{"formula": "Ag1 Cu4 La2 Sn3", "sg": "P4̄m2", "case": "119Sn Mössbauer effect", "xc": "r2SCAN", "average isomer shift relative to CaSnO₃ or SnO₂ [mm/s]": 1.72}
{"formula": "Pt3 Rh1 Sn2", "sg": "Pmc2₁", "case": "119Sn Mössbauer effect", "xc": "r2SCAN", "average isomer shift relative to CaSnO₃ or SnO₂ [mm/s]": 1.36}
{"formula": "Ba2 Sn2 Zn1", "sg": "C2/m", "case": "119Sn Mössbauer effect", "xc": "r2SCAN", "average isomer shift relative to CaSnO₃ or SnO₂ [mm/s]": 2.02}
{"formula": "Ca2 Pd5 Sn3", "sg": "Cmc2₁", "case": "119Sn Mössbauer effect", "xc": "r2SCAN", "average isomer shift relative to CaSnO₃ or SnO₂ [mm/s]": 1.76}
{"formula": "Au4 Sn3 Zn2", "sg": "C2/m", "case": "119Sn Mössbauer effect", "xc": "r2SCAN", "average isomer shift relative to CaSnO₃ or SnO₂ [mm/s]": 2.65}
{"formula": "Cr1 Se2 Sn1", "sg": "P1", "case": "119Sn Mössbauer effect", "xc": "r2SCAN", "average isomer shift relative to CaSnO₃ or SnO₂ [mm/s]": 3.36}
{"formula": "Ag1 Au3 Ba2 Sn4", "sg": "P4̄m2", "case": "119Sn Mössbauer effect", "xc": "r2SCAN", "average isomer shift relative to CaSnO₃ or SnO₂ [mm/s]": 2.10}
{"formula": "Bi2 In7 Sn3", "sg": "P2/m", "case": "119Sn Mössbauer effect", "xc": "r2SCAN", "average isomer shift relative to CaSnO₃ or SnO₂ [mm/s]": 2.82}
{"formula": "Ga1 Ir4 La2 Sn3", "sg": "P4̄m2", "case": "119Sn Mössbauer effect", "xc": "r2SCAN", "average isomer shift relative to CaSnO₃ or SnO₂ [mm/s]": 1.52}
{"formula": "Co2 Sc1 Sn2", "sg": "Pmmn", "case": "119Sn Mössbauer effect", "xc": "r2SCAN", "average isomer shift relative to CaSnO₃ or SnO₂ [mm/s]": 1.63}
{"formula": "Ba2 La1 Pd4 Sn3", "sg": "P4̄m2", "case": "119Sn Mössbauer effect", "xc": "r2SCAN", "average isomer shift relative to CaSnO₃ or SnO₂ [mm/s]": 1.85}
{"formula": "Ag4 Ba2 Sb1 Sn3", "sg": "P4̄m2", "case": "119Sn Mössbauer effect", "xc": "r2SCAN", "average isomer shift relative to CaSnO₃ or SnO₂ [mm/s]": 2.14}